Computed values

Ta₂VRu₅ in No. 55 by DFT (r2SCAN) → real dielectric function ε1(633 nm) 18, dielectric loss factor ε″ at 633 nm wavelength 32
Ca₄CuIn₁₂ in No. 229 by DFT (r2SCAN) → real dielectric function ε1(633 nm) -24, dielectric loss factor ε″ at 633 nm wavelength 18
La₂Cu₂Au in No. 12 by DFT (r2SCAN) → real dielectric function ε1(633 nm) -8.8, dielectric loss factor ε″ at 633 nm wavelength 11
Ca2Au5Ga4 in Fmmm by DFT (r2SCAN) → real dielectric function ε1(633 nm) -12, dielectric loss factor ε″ at 633 nm wavelength 12
ZrAu in No. 123 by DFT (r2SCAN) → real dielectric function ε1(633 nm) -6.1, dielectric loss factor ε″ at 633 nm wavelength 9.5
Ba₂Au₆GaSi in No. 225 by DFT (r2SCAN) → real dielectric function ε1(633 nm) -3.2, dielectric loss factor ε″ at 633 nm wavelength 5.8
Sc2PdIn in P4/mmm by DFT (r2SCAN) → real dielectric function ε1(633 nm) 0.02, dielectric loss factor ε″ at 633 nm wavelength 12
Pt8Cu2Sn in C2/m by DFT (r2SCAN) → real dielectric function ε1(633 nm) -14, dielectric loss factor ε″ at 633 nm wavelength 26
Ag₅Au₇ in No. 12 by DFT (r2SCAN) → real dielectric function ε1(633 nm) -15, dielectric loss factor ε″ at 633 nm wavelength 2.4
Ba2Pd4GaGe3 in P-4m2 by DFT (r2SCAN) → real dielectric function ε1(633 nm) -9.6, dielectric loss factor ε″ at 633 nm wavelength 11
Sr₂PtAgIn₄ in No. 38 by DFT (r2SCAN) → real dielectric function ε1(633 nm) -1.5, dielectric loss factor ε″ at 633 nm wavelength 19
AgAuZn in P-6m2 by DFT (r2SCAN) → real dielectric function ε1(633 nm) -21, dielectric loss factor ε″ at 633 nm wavelength 15
Sr₂PdZn₂P₃ in No. 194 by DFT (r2SCAN) → real dielectric function ε1(633 nm) 10, dielectric loss factor ε″ at 633 nm wavelength 5.4
Sc₃Pt₄In in No. 166 by DFT (r2SCAN) → real dielectric function ε1(633 nm) -6.8, dielectric loss factor ε″ at 633 nm wavelength 8.1
SrRhAuGa₂ in No. 129 by DFT (r2SCAN) → real dielectric function ε1(633 nm) -9.4, dielectric loss factor ε″ at 633 nm wavelength 22
Ti₂Ni₂Ga in No. 71 by DFT (r2SCAN) → real dielectric function ε1(633 nm) 0.87, dielectric loss factor ε″ at 633 nm wavelength 22